DFT results

When CuZrO3 [P21/m] is calculated with r2SCAN, the total magnetic moment per formula unit is 0.00 μB.
We ran r2SCAN on pyroxene-type FeGeO3 and found that its total magnetic moment per formula unit is 0.01 μB.
When HfZrTiVS8 [P2/m] is calculated with HSE06 (remark: another spin order may be lower), the total magnetic moment per formula unit is 1.00 μB.
When SrMoSiO6 [Pc] is calculated with r2SCAN, the total magnetic moment per formula unit is 0.00 μB.
When MgZrN2 [I41/amd] is calculated with r2SCAN, the total magnetic moment per formula unit is 0.00 μB.
When Mn3Fe [Pmm2] is calculated with r2SCAN, the total magnetic moment per formula unit is 0.00 μB.
When NbCo2 [P63/mmc] is calculated with HSE06, the total magnetic moment per formula unit is 4.79 μB.
We ran r2SCAN+rVV10 on NaLaSiSe4 [Ama2] and found that its total magnetic moment per formula unit is 0.00 μB.
We ran r2SCAN on Ni2Al2O7 [C2/m] and found that its total magnetic moment per formula unit is 0.00 μB.
We ran LDA+U+SOC on CsMnBr3 [P63/mmc] (remark: not the ground state) and found that its total magnetic moment per formula unit is 5.00 μB.
When Rb2CrCl5·H2O [Pnma] is calculated with r2SCAN+U, the total magnetic moment per formula unit is 0.00 μB.
When V2Si2O7 [Fd-3m] is calculated with HSEsol, the total magnetic moment per formula unit is 4.00 μB.
We ran PBEsol on CoPt2 [Immm] and found that its total magnetic moment per formula unit is 2.57 μB.
When Ti6TaIn [R-3m] is calculated with r2SCAN, the total magnetic moment per formula unit is 5.64 μB.
We ran r2SCAN on LaMgPd [P-62m] and found that its total magnetic moment per formula unit is 0.00 μB.
We ran r2SCAN on SrLa2O2(O2)2 [C2/m] and found that its total magnetic moment per formula unit is 0.00 μB.
When Ta3Au2 [I4/mmm] is calculated with optB86b-vdW, the total magnetic moment per formula unit is 0.00 μB.
We ran r2SCANh on Ba2Sr2Nb2O9 [C2/c] and found that its total magnetic moment per formula unit is 0.00 μB.
We ran PBEsol on TaFeRh2 [P4/mmm] and found that its total magnetic moment per formula unit is 1.68 μB.
When FeCoB [Ima2] is calculated with PBE, the total magnetic moment per formula unit is 2.92 μB.
We ran r2SCAN+U on NiTcO3 [P-31c] and found that its total magnetic moment per formula unit is 0.00 μB.
We ran r2SCAN on NaTc3As2 [P6/mmm] and found that its total magnetic moment per formula unit is 0.00 μB.
When Co3Ni2Ru [P-3m1] is calculated with PBE (remark: another spin order may be lower), the total magnetic moment per formula unit is 6.20 μB.
We ran r2SCAN on Ba2SeI2 [R-3m] and found that its total magnetic moment per formula unit is 0.00 μB.